* CoPt15Zn4 in P4/mmm: r2SCAN sizes of spin moments (with spin-orbit coupling, Co) 2.32 μB